Task: estimate the DFT (PBEsol) result for CaCd2SSe2 (space group Imm2).
Answer: cell volume 345.7 Å³, number of atoms in the cell 12 and volume per atom 28.81 Å³

Q: What does DFT (r2SCAN) give for LaInN2 (space group R-3m)?
A: The unit cell volume (hexagonal axes, Z = 3) is 184.6 Å³.

Q: What does DFT (r2SCAN) give for AgCoTa (space group Cmcm)?
A: The unit cell volume (Z = 4) is 183.7 Å³.

Q: What does DFT (r2SCAN) give for Pd4Zr3Sb4 (space group P-43m)?
A: The conventional cell volume is 252.9 Å³ and the number of formula units Z is 1.

Task: estimate the DFT (r2SCAN) result for ScAgBaS3 (space group P21/m).
Answer: volume of the conventional unit cell 279.8 Å³ and number of formula units Z 2

Q: What does DFT (PBEsol) give for Rh2Pt4In7Sn (space group Pm)?
A: The conventional cell volume is 287.1 Å³ and the number of formula units Z is 1.

Q: What does DFT (r2SCAN) give for Ge6SiC (space group R3m)?
A: The cell volume V (hexagonal axes) is 473.1 Å³ and the number of formula units Z is 3.

Q: What does r2SCAN+D3(BJ) give for BaSbS2F (space group P21/c)?
A: The unit cell volume is 508.7 Å³ and the number of atoms in the cell is 20.